Within r2SCAN+rVV10, RbLi2Au2Sb2 (space group R-3m, no. 166) is found to have a colour CIELAB (L*) of 69, a colour CIELAB (a*) of 3, a colour CIELAB (b*) of 12 and a colour CIELAB (C*) of 13.